* Mg2GeO4 (Imma): HSE06 magnetic moment per formula unit 0.00 μB
* WReS3Te (P3m1): PBE+D3(BJ) total magnetic moment per formula unit 0.25 μB
* WOI2Br (C2/m): HSE06 (remark: the magnetic order is undecided) magnetic moment per formula unit 0.00 μB
* YScSiS (Cmcm): r2SCAN total spin moment 0.00 μB/formula unit
* SrSc2IrO6 (P21/c): r2SCAN magnetic moment 0.00 μB per formula unit
* LiAuI2 (P3221): r2SCAN+rVV10 net moment per formula unit 0.00 μB
* Al4Te2Se3 (C2/m): r2SCAN+rVV10 magnetic moment 0.00 μB per formula unit
* MgCdGe2P4 (I-4): r2SCAN total spin moment per formula unit 0.00 μB
* CrClF2 (I41/amd): r2SCAN+U net magnetic moment 0.00 μB per formula unit
* MgGaAlSnN4 (I-4): r2SCAN net magnetic moment 0.00 μB/formula unit
* EuCo3Ga2 (P6/mmm): PBE+U (remark: another spin order may be lower) magnetic moment per formula unit 4.94 μB
* CsCoNO4 (Pna21): r2SCAN magnetic moment 0.00 μB/formula unit